Simulation summary

formula; space group; functional; result
B2 CoGa; #221; optPBE-vdW; "cell volume V 24.05 Å³; number of formula units Z 1"
FePtPdNi; Pmmm; DFT-PBEsol; "cell volume V 52.18 Å³; number of atoms in the cell 4; volume per atom 13.04 Å³"